PtN₂ (space group Pa3̄), [001] axis strained uniaxially by +1.5%
functional: DFT-PBEsol
softest optical mode frequency at q = 0 (negative if unstable): 176.2 cm⁻¹
mean high-frequency relative permittivity: 19.12
direction-averaged n(0): 4.372

MgAg₄Al₃ (space group C2/m)
functional: DFT (r2SCAN)
B0: 88 GPa

HfVO₃ (space group R3c), double counting: following, bands: r2scan, kelvin: 600
functional: r2SCAN+DMFT at 600 K
relative DMFT spectral weight of the magnetic ions at the poorer gap edge (taken as 0 for no gap or a gap set by a wide band): 51 %

Ba₁₀LaBi₉O₃₀ (space group P1̄)
functional: DFT (r2SCAN)
me* (13° from [100]): 0.32 m_e
electron effective mass at 23° from the b axis: 1.3 m_e
electron effective mass at 22° from c*: 1.9 m_e

VRh₂Cu (space group P4/mmm)
functional: DFT (r2SCAN)
Bader partial charge averaged over V sites: 1.26 e
Bader partial charge averaged over Rh sites: -0.63 e
Bader partial charge averaged over Cu sites: 0.00 e

Na2Pt3Sb2O12 (space group P-1)
functional: hybrid DFT (HSE06)
calculated minimum direct band gap: 2.12 eV

SrLaAsS (space group R3m)
functional: DFT-PBEsol
remark: doubtful
static dielectric constant: 23

T2-MgAl2C2 (space group P-3m1), Dy on Mg's site, in the growth that favours it most
functional: r2SCAN with HSE06 band edges
remark: further charges may be stable
formation energy (charge +1, Fermi level at VBM): -0.61 eV

RbV₅S₈ (space group Cm)
functional: DFT (r2SCAN)
rms vibrational amplitude of rubidium along a single axis at T = 298 K: 0.123 angstrom
rms vibrational amplitude of vanadium along a single axis at T = 298 K: 0.082 angstrom
rms vibrational amplitude of sulfur along a single axis at T = 298 K: 0.081 angstrom

Ga₅As₂Bi₃ (space group I4̄m2)
functional: DFT-PBEsol
formation enthalpy: 0.0 eV atom⁻¹

Zr₂PdSb₃ (space group P4̄m2), -1.5% isotropic strain within the (001) plane
functional: SCAN
density of states N(E) averaged over approximately EF ± 0.2 eV: 0.481 states/eV per atom
elastic strain energy: 5.413 meV per atom
half-trace of the in-plane stress tensor (compression negative): -2.719 GPa

monoclinic ZrO2 (space group P21/c), Hf on Zr's site next to interstitial F
functional: PBE0
remark: Hf_Zr–F_i can rearrange into a lower defect; the host may rearrange around F_i(0); F_i can rearrange into a lower defect
Eb (Hf(Zr)[0] + Fᵢ[0] ⇌ (Hf(Zr)–Fᵢ)[0], positive = bound): -0.12 eV

BiSe₂ (space group C2/m), electron transport
functional: HSE06+SOC
thermopower at 900 K for a doping level of 1e+18 cm⁻³: -562 μV/K
thermopower at 900 K for a doping level of 1e+19 cm⁻³: -416 μV/K
thermopower at 900 K for a doping level of 1e+20 cm⁻³: -236 μV/K
thermopower at 900 K for a doping level of 1e+21 cm⁻³: -84 μV/K

Pm-3m Pd3Sn(110) on P-43m Cu3NbS4(110), fit 2
functional: r2SCAN+rVV10 with HSE06 band edges
remark: this method failed a lab check: a barrier's change between two metals on one substrate
ΦBn: 0.824 eV
ΦBp: 1.75 eV

C9H8N2O6 (space group P-1)
functional: r2SCAN+rVV10 shifted to the HSE06 gap
absorption threshold for vertical transitions at α = 1 μm⁻¹: 3.08 eV
calculated absorption onset relative to the band gap: 0.08 eV
absorption threshold for vertical transitions at α = 10 μm⁻¹: 3.16 eV
coefficient of direct absorption for 589 nm light: 0.00 per μm
maximum theoretical PV efficiency for a 0.5-micrometer-thick absorber (direct absorption only): 3.3 %

NaBr (100) contacted by MgCu₂ (111)
functional: r2SCAN+rVV10 with HSE06 band edges
remark: this method failed a lab check: a barrier's change between two metals on one substrate
ΦBn: 1.65 eV
ΦBp: 3.69 eV

MoPt6Al (space group P4/mmm)
functional: DFT (r2SCAN)
real permittivity ε′ at 633 nm: 9.1
Im(ε) at 633 nm: 38

Ca4P2HI (space group R-3m)
functional: DFT-PBEsol
softest optical mode frequency at q = 0 (negative if unstable): 59.48 cm⁻¹
mean high-frequency relative permittivity: 6.681
direction-averaged n(0): 2.585
birefringence Δn (ne − no): -0.044

Sc12AlSe16 (space group I-43m)
functional: DFT (r2SCAN)
shear modulus of elasticity: 47 GPa
E: 115 GPa

PtSnP (space group P2₁/c)
functional: DFT (r2SCAN)
intensity reflection coefficient at 450 nm: 52 %
intensity reflection coefficient at 550 nm: 50 %
intensity reflection coefficient at 633 nm: 48 %
intensity reflection coefficient at 650 nm: 48 %

Mo₄Cr₃WMn₄Ga₄ (space group P4̄3m)
functional: TM
remark: doubtful: it includes the strain energy of another functional's geometry
formation enthalpy: 0.0 eV atom⁻¹

VNi (space group P4/mmm)
functional: DFT (r2SCAN)
softest optical mode frequency at q = 0 (negative if unstable): 207.2 cm⁻¹

MgLa3Y2 (space group P4/mmm)
functional: AM05+U
density of states N(E) averaged over approximately EF ± 0.2 eV: 1.431 states/eV per atom

SrMn₂P₂ (space group I4/mmm)
functional: r2SCANh
magnetic moment: 0.0 μB per atom

SnHfGe₂ (space group P3m1)
functional: PET-OMat-S (machine-learned potential)
atomic volume: 29 Å³/atom

BaCaSi (space group P4/nmm), at 300 K
functional: DFT (r2SCAN)
phonon frequency at 50% of cumulative κ_lat (grain size 100 nm): 73 cm⁻¹
phonon frequency at 90% of cumulative κ_lat (grain size 100 nm): 179 cm⁻¹

CoTeSe₂ (space group P2₁/m), 300 K
functional: r2SCAN+rVV10
phonon frequency at 50% of cumulative κ_lat (grain size 100 nm): 62 cm⁻¹
phonon frequency at 90% of cumulative κ_lat (grain size 100 nm): 157 cm⁻¹

Ta3Co (space group Pm-3n)
functional: DFT (r2SCAN)
magnetic moment: 0.0 μB per atom

Y₄SiTe₂Se (space group P2/m)
functional: r2SCAN+rVV10
average imaginary part of the interband relative permittivity (800–2500 nm): 6.9

SrCa₂N₂ (space group Ibca), (001) slab
functional: r2SCAN+U
surface energy: 1.2 J/m^2

CaYIr₄ (space group F4̄3m)
functional: DFT (r2SCAN)
Voigt-Reuss-Hill Poisson ratio ν_VRH: 0.329
longitudinal wave speed cL in a polycrystal: 4.640 km s⁻¹
polycrystalline transverse sound velocity: 2.343 km s⁻¹
Debye temperature derived from elastic moduli: 299.5 K

Sc₆MgCu₅ (space group Cmmm)
functional: DFT (r2SCAN)
DOS(EF): 0.67 per eV per atom